{"formula": "MgCdZnS3", "sg": "P3m1", "xc": "WC", "volume of the conventional unit cell [Å³]": 135.0, "number of formula units Z": 1}
{"formula": "NaHTeO4", "sg": "P21/c", "xc": "MACE-MPA-0 (machine-learned potential)", "unit cell volume [Å³]": 422.0, "number of formula units Z": 4, "volume per atom [Å³]": 15.07}
{"formula": "Cs2AgGaF6", "sg": "Fm-3m", "xc": "CHGNet 0.3.0 (machine-learned potential)", "volume of the unit cell (Z = 4) [Å³]": 724.6, "volume per atom [Å³]": 18.11}
{"formula": "La4Zr3O12", "sg": "R-3", "xc": "DFT (PBE)", "volume of the conventional unit cell (hexagonal axes) [Å³]": 800.9, "number of formula units Z": 3}
{"formula": "Fe3IrCd", "sg": "C2/m", "xc": "r2SCAN meta-GGA", "unit-cell volume [Å³]": 2341, "number of formula units Z": 32}
{"formula": "trigonal magnesium bismuthide", "xc": "PW91", "volume of the conventional unit cell (5 atoms) [Å³]": 145.4}
{"formula": "SrTiO3 (strontium titanate)", "sg": "P4mm", "xc": "DFT (PBE)", "unit cell volume [Å³]": 61.20, "number of atoms in the cell": 5}
{"formula": "Zr8Ir5RhPd2", "sg": "Cm", "xc": "DFT (PBEsol)", "cell volume V (Z = 2) [Å³]": 576.9}
{"formula": "Ta3Mo", "sg": "P4/mmm", "xc": "EAM (force field)", "unit cell volume [Å³]": 69.21, "number of atoms in the cell": 4}
{"formula": "PdPtSi2", "sg": "Pmn21", "xc": "r2SCAN meta-GGA", "cell volume (Z = 2) [Å³]": 119.6, "volume per atom [Å³]": 14.95}
{"formula": "W2Hf3C5", "sg": "I-4m2", "xc": "DFT-LDA", "unit cell volume [Å³]": 280.2, "number of atoms in the cell": 20, "volume per atom [Å³]": 14.01}
{"formula": "Sn2Se", "sg": "P63/mmc", "xc": "HISS", "remark": "doubtful: it relaxed to a cell whose proportions differ from the given one's by over 8%", "volume of the unit cell [Å³]": 156.4, "number of formula units Z": 2, "volume per atom [Å³]": 26.07}